| Compound | Space group | Theory | Remark | m$_{e}$* [mₑ] |
|---|---|---|---|---|
| CaCrF$_{5}$ | Immm | r2SCAN+U | - | 1.60 |
| C$_{34}$H$_{26}$O$_{4}$ | P$\bar{1}$ | r2SCAN+rVV10 | - | 6.90 |
| KBaBiI$_{6}$ | P312 | WC | doubtful | 1.08 |
| Ca3Tm2UN6 | C2/m | r2SCAN | - | 4.30 |
| FeH$_{10}$C$_{8}$O$_{12}$ | P$\bar{1}$ | r2SCAN+U+rVV10 | - | 3.30 |
| C$_{30}$H$_{28}$N$_{2}$O$_{14}$Zn$_{3}$ | P$\bar{1}$ | r2SCAN+rVV10 | - | 33.00 |
| Cs2PtH6 | Fm-3m | r2SCAN | - | 0.96 |
| Cd4Mg3S2Se5 | R3m | r2SCAN | - | 0.26 |
| W$_{5}$S$_{6}$Se$_{4}$ | Cm | r2SCAN+D3(BJ) | doubtful | 0.56 |
| Zr$_{2}$FePtSb$_{2}$ | I$\bar{4}$2d | r2SCAN | - | 2.10 |
| BaPb$_{2}$(BO$_{3}$)$_{2}$ | P$\bar{3}$ | r2SCAN+rVV10 | - | 1.10 |
| Fr$_{3}$CoH$_{6}$ | Fm$\bar{3}$m | r2SCAN | - | 0.65 |
| CsRbNpS$_{3}$ | C2/c | r2SCAN+rVV10 | - | 9.40 |
| Bi$_{3}$SbO$_{4}$F$_{4}$ | Cm | LDA | - | 0.51 |
| Y$_{4}$C$_{7}$ | P2$_{1}$/c | r2SCAN | - | 0.93 |
| AlHSe | Pnnm | r2SCAN+rVV10 | - | 0.70 |